DFT-r2SCAN gives V2O3(SeO4)2 [P21/c] a unit cell volume (Z = 4) of 904.8 Å³. r²SCAN+rVV10 predicts that V2SSe3 [Pmm2] has a unit cell volume of 239.4 Å³ and a number of atoms in the cell of 12. DFT (LDA) predicts that Sc₃TlB [Pm-3m, no. 221] has a unit cell volume of 95.95 Å³ and a number of formula units Z of 1. PET-OMAD-S (machine-learned potential) predicts that In₂Al₂N₃As [Pmm2, no. 25] has a unit cell volume (8 atoms) of 122.1 Å³. DFT-r2SCAN predicts that CeMo₃Ru₃B₅ [P-6, no. 174] has a volume of the conventional unit cell (12 atoms) of 146.9 Å³ and a volume per atom of 12.24 Å³. DFT-PBEsol gives Mg₂Cd₃S₄Te [R3m, no. 160] a cell volume V (hexagonal axes) of 772.7 Å³, a number of atoms in the cell of 30 and a volume per atom of 25.76 Å³. PET-OMat-S (machine-learned potential) gives La₂YAl₃O₉ [Cmmm, no. 65] a unit-cell volume of 323.6 Å³ and a number of formula units Z of 2. r²SCAN+rVV10 gives Os₃Ga₂Sb₅ [I-43m, no. 217] a unit cell volume (Z = 4) of 779.6 Å³. PBE+D3 gives greenockite (cadmium sulfide) a volume of the conventional unit cell (4 atoms) of 101.3 Å³ and a volume per atom of 25.33 Å³. DFT-r2SCAN gives Os₂Se₅ [C2/m, no. 12] a cell volume (Z = 2) of 331.9 Å³. DFT-PBEsol gives tetraindium tritelluride [Pnnm, no. 58] a volume of the conventional unit cell (28 atoms) of 870.9 Å³. PET-OMat-S (machine-learned potential) predicts that HgCdSeTe [R3m, no. 160] has a volume of the conventional unit cell (hexagonal axes) of 402.6 Å³ and a number of formula units Z of 3.